Calculated properties

Formula	Space group	Theory	Result
Ti2VTe4	C2/m	r2SCAN+rVV10	T_vis (daylight, 10 nm thick film) 40 %; localised surface plasmon Q factor (−ε1/ε2) for 633 nm light 0.00; reflectance R at λ = 633 nm 35 %; difference in %R between polarizations (λ = 633 nm) 5 points; mean interband contribution to Im ε between 800 and 2500 nm 13.6; mean absorption cross section per unit volume of a small sphere in water at wavelengths from 700 to 1350 nm 5.1 μm² per μm³
SrCuBi	P6₃/mmc, hexagonal	r2SCAN+rVV10	T_vis (daylight, 10 nm thick film) 15 %; localised surface plasmon Q factor (−ε1/ε2) for 633 nm light 0.00; reflectance R at λ = 633 nm 55 %; difference in %R between polarizations (λ = 633 nm) 0 points; a* − b* -9.9
wurtzite-stannite Ag₂HgSnSe₄	-	r2SCAN+rVV10	T_vis (daylight, 10 nm thick film) 58 %; localised surface plasmon Q factor (−ε1/ε2) for 633 nm light 0.00; reflectance R at λ = 633 nm 28 %; difference in %R between polarizations (λ = 633 nm) 3 points; a* − b* 5.7